formula; space group; method; DOS at EF [per eV per atom]
V-Mo-Cr compound V2MoCr3; Cmmm, #65; r²SCAN; 0.71
La-Ir-Ag compound La8IrAg2; C2/m, #12; r²SCAN; 0.96
barium strontium gallium silicide BaSrGa2Si2; P-3m1, #164; r²SCAN; 0.37
TiTa6Mo2; C2/m; r²SCAN; 0.98
La-Ag-Au compound La2AgAu; Pmc21, #26; r²SCAN; 0.62
calcium manganese sulfide CaMn4S8; R-3m, #166; r²SCAN; 0.31
Sr2AgZn3; Cm; r²SCAN; 0.62
V6W3Ru; P21/m; r²SCAN; 0.60
strontium lead fluoride Sr5Pb3F; I4/mcm, #140; r²SCAN; 0.45
rubidium vanadium fluoride RbV3F9; P6/mmm, #191; r2SCAN+U; 0.28
Ni-Cu-Zn compound Ni2CuZn; P4/mmm, #123; r²SCAN; 0.24
Ca-Y-In compound Ca2YIn9; P4/mmm, #123; r²SCAN; 0.43
Au-Zn compound AuZn13; C2/m, #12; r²SCAN; 0.21
yttrium silver aluminum germanide Y3AgAl3Ge2; P-62m, #189; r²SCAN; 0.39
thallium scandium protactinium telluride Tl4Sc3PaTe8; R-3m, #166; r2SCAN+rVV10; 0.22
Y4Ta2Si3C3; C2/c, #15; r²SCAN; 0.38